{"compound": "YCoGa3Ge", "space_group": "I4mm, No. 107", "method": "r2SCAN", "interband ε2 (3 eV)": 21, "interband ε2 (5 eV)": 9.1}
{"compound": "Sr3Te2Se", "space_group": "P-3m1, No. 164", "system": "for T = 600 K", "method": "r2SCAN+rVV10", "median free path (heat carriers) [nm]": 13, "median speed (heat carriers) [km/s]": 1.9, "median lifetime (heat carriers) [ps]": 6.6}
{"compound": "B-terminated AlB2(0001)–Ir(111) interface", "method": "r2SCAN+rVV10", "remark": "this method failed its lab check", "work of separation [J/m²]": 3.96, "work of adhesion (at most twice the metal's surface energy) [J/m²]": 3.96, "contact angle [degrees]": 69}
{"compound": "Ni2CuGa4", "space_group": "I4/mmm, No. 139", "method": "SevenNet-l3i5 (machine-learned potential)", "lowest optical phonon at the zone centre (negative if imaginary) [cm⁻¹]": 23.01}
{"compound": "SbB2O4F", "space_group": "P32, No. 145", "method": "r2SCAN", "electron Frohlich coupling": 5.04, "electron polaron binding [meV]": 323, "electron polaron mass [m_e]": 8.0, "hole Frohlich coupling": 5.04, "hole polaron binding [meV]": 324, "mean longitudinal polar phonon [meV]": 60}
{"compound": "Ir2Ta9S6", "space_group": "P-62m, No. 189", "method": "r2SCAN", "resistivity times mean free path along worst axis [×10⁻¹⁶ Ω m²]": 139}
{"compound": "MnB4(010) slab", "space_group": "Pnnm, No. 58", "system": "top layer B, then B and Mn", "method": "r2SCAN", "surface energy [J/m²]": 3.24}
{"compound": "Hf2Pt2InBi", "space_group": "I-42d, No. 122", "method": "r2SCAN", "energy above hull [meV/atom]": 0.0, "cohesive energy [eV/atom]": 5.68, "density [g/cm³]": 13.48, "formation energy with spin-orbit coupling [eV/atom]": -0.865}
{"compound": "Mn2TiSe6", "space_group": "C2/m", "method": "r2SCAN+rVV10", "volume [Å³ per atom]": 21.9}
{"compound": "amorphous W50Ni25P25", "method": "r2SCAN", "remark": "a learned potential made the glass; this method failed its lab check", "total thermal conductivity (100 K) [W/(m K)]": 1.76, "total thermal conductivity (150 K) [W/(m K)]": 2.48, "total thermal conductivity (200 K) [W/(m K)]": 3.17, "total thermal conductivity (250 K) [W/(m K)]": 3.84, "total thermal conductivity (400 K) [W/(m K)]": 5.84, "total thermal conductivity (500 K) [W/(m K)]": 7.18}
{"compound": "K3Nb2AsSe11", "space_group": "Cc, No. 9", "method": "HSE06+D3", "energy of formation [eV per atom]": -0.82}
{"compound": "AgC4N3", "space_group": "Ima2, No. 46", "method": "r2SCAN+rVV10", "remark": "doubtful: it includes the strain energy of another functional's geometry", "energy of formation [eV per atom]": 0.45}
{"compound": "Sc2RhCuIn4", "space_group": "Amm2, No. 38", "method": "r2SCAN", "electrons per atom (filled shells, In 5s)": 1.1, "band centre from the Fermi level (filled shells, In 5s) [eV]": -6.16, "electrons per atom (filled shells, In 5p)": 2.4, "band centre from the Fermi level (filled shells, In 5p) [eV]": -3.08}
{"compound": "Hf2ZrZn6", "space_group": "P6/mmm, No. 191", "method": "r2SCAN", "resistivity times mean free path along worst axis [×10⁻¹⁶ Ω m²]": 12.8}
{"compound": "YRh6As4", "space_group": "P-6m2, No. 187", "method": "r2SCAN", "remark": "metallic, and in good metals electrons carry most of the heat", "bulk over shear modulus": 3.24, "longitudinal sound speed [km/s]": 5.29, "transverse sound speed [km/s]": 2.48, "mean sound speed [km/s]": 2.79, "Debye temperature [K]": 332, "minimum lattice thermal conductivity [W/(m K)]": 0.92}
{"compound": "Sc5Cu2", "space_group": "C2/c, No. 15", "method": "r2SCAN", "mean Bader charge (Sc) [e]": 1.19, "mean Bader charge (Cu) [e]": -2.78}